Simulation summary

r2SCAN+rVV10 run on delafossite YCuO2 in R-3m finished: net magnetic moment = 0.00 μB/formula unit
r2SCAN+rVV10 run on TiCuSb in F-43m finished: net magnetic moment = 0.00 μB/formula unit
r2SCAN run on Ca2Ti3O8 in C2/m finished: magnetic moment = 0.00 μB per formula unit
r2SCAN run on lithium zinc silicate (Li2ZnSiO4) in P-42m finished: total spin moment = 0.00 μB per formula unit
HSE06 run on MgZn7Se8 in F-43m finished: total magnetic moment = 0.00 μB/formula unit
rev-vdW-DF2 run on IrBr2F2 in Cmmm finished: total spin moment = 0.00 μB per formula unit
r2SCAN run on K2ZnO2 in Ibam finished: net moment = 0.00 μB/formula unit
r2SCAN run on NiPd2Ag in P4/mmm finished: total magnetization = 0.00 μB per formula unit
HSE06 run on Ba4Mg(CN2)4F2 in P21/c finished: total magnetic moment per formula unit = 0.00 μB
r2SCAN run on NaLaO2 in R-3m finished: magnetic moment = 0.00 μB per formula unit
HSE06 run on K3SbO4 in P2/c finished: net moment = 0.00 μB/formula unit
r2SCAN run on Sr3RuFe2O9 in P-3m1 finished: net moment = 11.33 μB/formula unit